Calculated properties

Task: estimate the DFT-PBEsol result for cerium cobalt germanide (Ce2CoGe) (P2_1/m).
Answer: electronic density of states near the Fermi level (within about 0.2 eV) 1.753 states/eV per atom

Task: estimate the DFT (r2SCAN) result for NiAs-type AlAs.
Answer: unit-cell parameter a 3.761 Å and c 5.897 Å

Task: estimate the DFT (r2SCAN) result for calcium vanadium sulfide (CaV4S8) (Cm).
Answer: pressure derivative of the band gap -33.7 meV/GPa, calculated band gap volume deformation potential 1.44 eV, calculated volume deformation potential of the minimum direct band gap 0.93 eV, fractional change in magnetic moment per fractional change in volume 0.27 and bulk modulus B 42.6 GPa

Task: estimate the DFT (r2SCAN) result for AgSbSe2F6 (C2/c).
Answer: optical permittivity ε_opt 2.93, ionic permittivity 3.65, optical refractive index 1.71, double refraction 0.066, below-bandgap Fresnel reflectance 0.069 and electronic polarisability 17.1 Å³ per formula unit

Task: estimate the hybrid DFT (HSE06) result for a Ti-for-Si substitution (TiSi) in melt-quenched amorphous Si0.4N0.4O0.2 (remark: this method missed its lab check in oxides; a learned potential made the glass; only 2 of 6 sites gave a value).
Answer: trap level σ over sites (vertical transition -1 → -2, energies from Ev) 0.02 eV

Task: estimate the DFT (r2SCAN) result for intermetallic TiZn3 (Pmmn).
Answer: partial DOS of Ti 3d states at EF per eV and Ti atom 1.70 and partial DOS of Zn 3d states at EF per eV and Zn atom 0.016

Q: What does DFT (r2SCAN) give for Mg5Pt6Ag (Immm)?
A: The zz component of the Ag electric-field-gradient tensor in its principal axis system is -5.51 ×10²¹ V/m² and the asymmetry parameter of the electric field gradient at Ag is 0.09.

Q: What does r2SCAN+SOC give for La3AuGeSe7 (P63)?
A: The hole-band spin splitting is 110 meV, the valence-band linear Rashba/Dresselhaus spin-splitting coefficient is 0.69 eV Å and the spin splitting of the conduction band is 8 meV.

Q: What does HSE06+SOC give for electrons in Ca3B2S6 (C2/c)?
A: The thermoelectric power at 300 K and a carrier density of 1e+18 cm⁻³ is -630 uV/K, the thermoelectric power at 300 K and a carrier density of 1e+19 cm⁻³ is -433 uV/K, the thermoelectric power at 300 K and a carrier density of 1e+20 cm⁻³ is -241 uV/K and the thermoelectric power at 300 K and a carrier density of 1e+21 cm⁻³ is -85 uV/K.

Q: What does DFT (r2SCAN) give for Rb2Bi(ClO4)5 (P-1)?
A: The electron effective mass along a direction 10° from [110] is 22 m_0.

Q: What does DFT-PBEsol give for scandium aluminum oxide (ScAlO3) (R-3) (remark: doubtful)?
A: The hole effective mass (harmonic mean over directions) is 1.952 m_0.

Task: estimate the RS-DDH result for strontium scandium sulfide (SrSc2S4) (I422) (at the lattice parameters of SrAl2S4).
Answer: calculated band gap 2.8 eV

Q: What does DFT (r2SCAN) give for intermetallic Ca6Ni2In (Immm)?
A: The magnetization is 0.048 T and the spin polarisation at the Fermi level is -32 %.

Task: estimate the r2SCAN+rVV10 result for silver lead plutonium chloride (AgPbPuCl6) (P4_2nm).
Answer: abs(m_spin) on Pu (SOC) 4.54 μ_B and total spin moment M_spin with spin–orbit coupling (SOC) 4.85 μB per formula unit

Q: What does DFT (r2SCAN) give for intermetallic MgNiRuGa (Pmmm)?
A: The interband ε2 at 3 eV is 9.1 and the interband ε2 at 5 eV is 10.

Task: estimate the r2SCAN+rVV10 result for titanium telluride (TiTe3) (P2_1/m).
Answer: zz component of the Ti electric-field-gradient tensor in its principal axis system 1.11 ×10²¹ V/m², asymmetry parameter of the electric field gradient at Ti 0.25, Ti quadrupolar coupling magnitude 6.65 MHz and frequency of the uppermost Ti NQR line 1.42 MHz

Q: What does DFT-PBEsol give for barium lanthanum tantalum oxide (Ba2LaTaO6) (R-3) (-1.5% (11-20) biaxial strain, out-of-plane dimension fixed) (remark: doubtful: the cells may differ in a second way, such as a distortion that only some of them made, so their differences needn't come from the stated change)?
A: The hole effective mass (harmonic mean over directions) is 1.377 m_0, the E_strain is 6.652 meV/atom and the direction-averaged in-plane stress σip (positive for tension) is -4.302 GPa.

Q: What does DFT (r2SCAN) give for SrTa2N4 (Cmcm)?
A: The pressure derivative of the band gap is -16.5 meV/GPa, the calculated band gap volume deformation potential is 3.41 eV, the calculated volume deformation potential of the minimum direct band gap is 3.01 eV and the bulk modulus B is 207 GPa.

Task: estimate the DFT-PBEsol result for a Zn-for-Al substitution (ZnAl) (site 5 of 5) in intermetallic La2AuAl7 (C222) (substituted fraction x = 1/21).
Answer: unit-cell parameter a 6.090 Å, b 6.084 Å, c 11.00 Å, average distance from the dopant site to its 5 nearest neighbors 2.539 Å and relative change in volume per atom -0.435 %

Task: estimate the r2SCAN+rVV10 with HSE06 band edges result for CdCl2(0001) [R-3m]/BiOI(001) [P4/nmm].
Answer: VBM of the film relative to the substrate -1.91 eV and CBM of the film relative to the substrate 0.942 eV

Q: What does r2SCAN+rVV10 give for Sc4GeTe4 (C2/m)?
A: The Te 5s orbital occupancy per atom is 1.8, the band center ε_5s − EF of occupied Te states is -11.33 eV, the Te 5p orbital occupancy per atom is 4.6 and the band center ε_5p − EF of occupied Te states is -2.91 eV.

Q: What does MACE-MPA-0 (machine-learned potential) give for intermetallic Mn2Co3Al (P-3m1)?
A: The C44 is 89.77 GPa, the νH is 0.253, the polycrystalline longitudinal sound velocity is 6.497 km/s, the S-wave velocity of the polycrystalline material is 3.736 km/s and the Debye temperature from elastic constants is 543.4 K.

Q: What does hybrid DFT (HSE06) give for rubidium lithium molybdenum oxide (RbLiMoO4) (Cc)?
A: The calculated direct band gap is 6.16 eV and the calculated band gap with SOC is 6.13 eV.

Task: estimate the DFT (r2SCAN) result for intermetallic SrCa2LaAg4 (R-3m).
Answer: lightness (L*) 73, CIE a* -3, b* value -3 and C* 4

Task: estimate the DFT (LDA) result for intermetallic WAl2Cu (P4/mmm).
Answer: electronic density of states near the Fermi level (within about 0.2 eV) 0.463 states/eV per atom and mean Fermi velocity ⟨vF⟩ 6.109 10⁵ m/s

Task: estimate the r2SCAN+rVV10 with HSE06 band edges result for a Zr-for-La substitution (ZrLa) in lanthanum bismuth sulfide (La4Bi2S9) (Pnma) (Wyckoff position 4c at (0.05, 0.25, 0.24), growth conditions giving the defect its lowest formation energy).
Answer: ΔEf(q = +1) with the Fermi energy at the VBM 0.19 eV and ΔEf(q = -1) with the Fermi energy at the VBM 3.30 eV

Q: What does PET-OMat-S (machine-learned potential) give for yttrium aluminum nitride (Y2AlN3) (Immm) ((010)-plane biaxial strain: +2.4%)?
A: The atomic volume is 13 A^3/atom.

Task: estimate the r2SCAN+rVV10 result for C8H9IO2 (Cmc21).
Answer: zz component of the O electric-field-gradient tensor in its principal axis system 17.1 ×10²¹ V/m², asymmetry parameter of the electric field gradient at O 0.67, O quadrupolar coupling magnitude 10.6 MHz, frequency of the uppermost O NQR line 2.95 MHz, zz component of the I electric-field-gradient tensor in its principal axis system 116 ×10²¹ V/m² and asymmetry parameter of the electric field gradient at I 0.13

Q: What does r2SCAN+rVV10 give for USbSe (P4/nmm)?
A: The abs(m_spin) on U (SOC) is 2.42 μ_B and the total spin moment M_spin with spin–orbit coupling (SOC) is 2.63 μB per formula unit.

Task: estimate the HSEsol+SOC result for 2H-TaS2 (P63/mmc) (+1.2% uniaxial strain along [1-100]).
Answer: electronic density of states near the Fermi level (within about 0.2 eV) 0.517 states/eV per atom

Q: What does AK13 give for ZnCd4Se2S3 (C2)?
A: The strong optical absorption onset E_onset at 10 μm⁻¹ is 3.608 eV, the R at 589 nm is 16.23 %, the index of refraction at 589 nm is 2.349, the extinction coefficient at 589 nm is 0.000, the index of refraction at 193 nm is 2.138 and the extinction coefficient at 193 nm is 1.224.

Task: estimate the r2SCAN with HSE06 band edges result for an O-on-N antisite (ON) in Ba2CaC6O6N6 (R-3).
Answer: transition level ε(+/−) measured from the VBM 4.29 eV and transition level ε(+/−) measured down from the CBM 1.74 eV